With r2SCAN+D3, we obtain for triclinic Sc(NH2)3 (space group P-1) a cell volume V of 191.6 Å³, a number of atoms in the cell of 20 and a volume per atom of 9.580 Å³.
With GGA-PBEsol, we obtain for orthorhombic Pb3(B3O7)(NO3) (space group Pnma) a unit-cell volume (68 atoms) of 925.5 Å³.
With GGA-PBEsol, we obtain for rhombohedral RbLiBi2O6 (space group R3) a volume of the conventional unit cell (hexagonal axes) of 426.7 Å³ and a number of formula units Z of 3.
With r2SCAN meta-GGA, we obtain for Mn2Ni2GeAs (space group P-6m2) a unit-cell volume (6 atoms) of 79.50 Å³.